Simulation summary

r²SCAN+rVV10 gives In(TeO3)F (P21/c) a conduction-band mass along the layers of 1.7 m_0, an electron effective mass for density of states calculations of 2.3 m_0, an effective density of states at the conduction band edge at 300 K of 8.5e+19 cm⁻³, a spacing of the two lowest CBs of 0.26 eV, a hole effective mass of 4.7 m_0 and an in-plane hole effective mass m*h,∥ of 4.2 m_0.

r²SCAN+rVV10 predicts that In2SnBr2Cl2 (C2/m) has a conduction-band mass along the layers of 0.54 m_0, an electron effective mass for density of states calculations of 1.1 m_0, an effective density of states at the conduction band edge at 300 K of 2.7e+19 cm⁻³, a spacing of the two lowest CBs of 1.36 eV, a hole effective mass of 0.82 m_0 and an in-plane hole effective mass m*h,∥ of 0.80 m_0.

r²SCAN+rVV10 gives Pt(SO4)2 (P21/c) a conduction-band mass along the layers of 13 m_0, an electron effective mass for density of states calculations of 8.9 m_0, an effective density of states at the conduction band edge at 300 K of 6.7e+20 cm⁻³, an energy separation to the next conduction band of the same spin of 0.00 eV, an energy separation to the opposite-spin conduction band minimum of 1.86 eV and a hole effective mass of 7.2 m_0.

r²SCAN+rVV10 predicts that MgCd2Cl6 (C2/m) has a conduction-band mass along the layers of 0.41 m_0, an electron effective mass for density of states calculations of 0.43 m_0, an effective density of states at the conduction band edge at 300 K of 7.1e+18 cm⁻³, a spacing of the two lowest CBs of 1.02 eV, a hole effective mass of 2.1 m_0 and an in-plane hole effective mass m*h,∥ of 2.6 m_0.

r²SCAN+U+rVV10 predicts that TlVI4 (P-1) has a conduction-band mass along the layers of 0.85 m_0, an electron effective mass for density of states calculations of 2.9 m_0, an effective density of states at the conduction band edge at 300 K of 1.2e+20 cm⁻³, an energy separation to the next conduction band of the same spin of 1.10 eV, an energy separation to the opposite-spin conduction band minimum of 1.70 eV and a hole effective mass of 0.74 m_0.

r²SCAN+rVV10 predicts that C14H8Ag2N8 (P-1) has a conduction-band mass along the layers of 1.4 m_0, an electron effective mass for density of states calculations of 1.7 m_0, an effective density of states at the conduction band edge at 300 K of 5.6e+19 cm⁻³, a spacing of the two lowest CBs of 1.41 eV, a hole effective mass of 3.3 m_0 and an in-plane hole effective mass m*h,∥ of 8.4 m_0.

r²SCAN+rVV10 predicts that C10H12AgF3N2O2 (P-1) has a conduction-band mass along the layers of 11 m_0, an electron effective mass for density of states calculations of 7.1 m_0, an effective density of states at the conduction band edge at 300 K of 4.7e+20 cm⁻³, a spacing of the two lowest CBs of 0.16 eV, a hole effective mass of 3.5 m_0 and an in-plane hole effective mass m*h,∥ of 2.3 m_0.

r²SCAN+rVV10 predicts that BiAlS3 (Ama2) has a conduction-band mass along the layers of 0.77 m_0, an electron effective mass for density of states calculations of 0.58 m_0, an effective density of states at the conduction band edge at 300 K of 1.1e+19 cm⁻³, a spacing of the two lowest CBs of 0.50 eV, a hole effective mass of 1.3 m_0 and an in-plane hole effective mass m*h,∥ of 0.98 m_0.

r²SCAN+U+rVV10 gives CdVI4 (C2/m) a conduction-band mass along the layers of 0.47 m_0, an electron effective mass for density of states calculations of 1.2 m_0, an effective density of states at the conduction band edge at 300 K of 3.3e+19 cm⁻³, an energy separation to the next conduction band of the same spin of 0.68 eV, a hole effective mass of 2.3 m_0 and an in-plane hole effective mass m*h,∥ of 1.7 m_0.

r²SCAN+rVV10 predicts that NiPS (Pbcn) has a conduction-band mass along the layers of 1.1 m_0, an electron effective mass for density of states calculations of 1.8 m_0, an effective density of states at the conduction band edge at 300 K of 6.2e+19 cm⁻³, a spacing of the two lowest CBs of 0.00 eV, a hole effective mass of 3.9 m_0 and an in-plane hole effective mass m*h,∥ of 6.8 m_0.

r²SCAN+rVV10 gives Pb4Sb6S13 (C2/m) a conduction-band mass along the layers of 0.32 m_0, an electron effective mass for density of states calculations of 0.60 m_0, an effective density of states at the conduction band edge at 300 K of 1.2e+19 cm⁻³, a spacing of the two lowest CBs of 0.05 eV, a hole effective mass of 1.1 m_0 and an in-plane hole effective mass m*h,∥ of 0.77 m_0.

r²SCAN+rVV10 predicts that NaAsBr4 (C2/c) has a conduction-band mass along the layers of 1.1 m_0, an electron effective mass for density of states calculations of 2.7 m_0, an effective density of states at the conduction band edge at 300 K of 1.1e+20 cm⁻³, a spacing of the two lowest CBs of 0.28 eV, a hole effective mass of 1.8 m_0 and an in-plane hole effective mass m*h,∥ of 2.6 m_0.